Simulation summary

derived from the RPA on the spins' coupling (on r²SCAN+U's orbitals) predicts that T-phase BFO has an EFM − E_AFM for the lowest antiparallel configuration (RPA) of 133 meV per magnetic atom.